HSE06 run on ZnO, Na(Zn)-V(Zn) (remark: a level of Na_Zn may be missing) finished: binding energy of the complex for (Na(Zn)–V(Zn))[-2] from Na(Zn)[-1] + V(Zn)[-1] (energy cost of separating the pair) = -0.03 eV, binding energy of the complex for (Na(Zn)–V(Zn))[-3] from Na(Zn)[-1] + V(Zn)[-2] (energy cost of separating the pair) = -0.77 eV
PBE0 run on baddeleyite (ZrO₂), Cl(O)-V(O) (remark: Cl_O–v_O(+5) may not be converged; the host may rearrange around Cl_O(+3)) finished: binding energy of the complex for (Cl(O)–V(O))[+5] from Cl(O)[+3] + V(O)[+2] (energy cost of separating the pair) = -0.18 eV
HSE06 run on AlN, Sc(Al)-Y(Al) finished: binding energy of the complex for (Sc(Al)–Y(Al))[+1] from Sc(Al)[0] + Y(Al)[+1] (energy cost of separating the pair) = -0.03 eV, binding energy of the complex for (Sc(Al)–Y(Al))[0] from Sc(Al)[0] + Y(Al)[0] (energy cost of separating the pair) = -0.02 eV, binding energy of the complex for (Sc(Al)–Y(Al))[-1] from Sc(Al)[0] + Y(Al)[0] + e⁻ (energy cost of separating the pair) = 0.20 eV
r2SCAN run on wurtzite GaN (P63mc), Ca on Ga's site next to Si on Ga's site finished: binding energy of the complex for (Ca(Ga)–Si(Ga))[+1] from Ca(Ga)[0] + Si(Ga)[+1] (energy cost of separating the pair) = 0.37 eV, binding energy of the complex for (Ca(Ga)–Si(Ga))[0] from Ca(Ga)[-1] + Si(Ga)[+1] (energy cost of separating the pair) = 0.65 eV
HSE06 run on baddeleyite-type HfO₂, S(O)-V(Hf) (remark: S_O–v_Hf(0) can rearrange into a lower defect; S_O–v_Hf can rearrange into a lower defect; the host may rearrange around v_Hf(0)) finished: binding energy of the complex for neutral defects (energy cost of separating the pair) = 7.23 eV
PBE0 run on InGaZnO4 (P2/m), Hf on In's site next to interstitial H, an ordered alloy finished: binding energy of the complex for (Hf(In)–Hᵢ)[+2] from Hf(In)[+1] + Hᵢ[+1] (energy cost of separating the pair) = -0.04 eV
PBE0 run on sapphire (Al₂O₃), Zr(Al)-Zr(Al) finished: binding energy of the complex for (Zr(Al)–Zr(Al))[+2] from Zr(Al)[+1] + Zr(Al)[+1] (energy cost of separating the pair) = -0.31 eV, binding energy of the complex for (Zr(Al)–Zr(Al))[+1] from Zr(Al)[0] + Zr(Al)[+1] (energy cost of separating the pair) = 0.90 eV, binding energy of the complex for (Zr(Al)–Zr(Al))[0] from Zr(Al)[0] + Zr(Al)[0] (energy cost of separating the pair) = 1.48 eV, binding energy of the complex for (Zr(Al)–Zr(Al))[-1] from Zr(Al)[-1] + Zr(Al)[0] (energy cost of separating the pair) = 2.27 eV, binding energy of the complex for (Zr(Al)–Zr(Al))[-2] from Zr(Al)[-1] + Zr(Al)[-1] (energy cost of separating the pair) = 1.91 eV